Calculated properties

According to HISS, the (010) surface plane of Cs2HOCl in P2_1/m, No. 11 (t_film = 9.3 Å) has a surface electron affinity of 1.0 eV.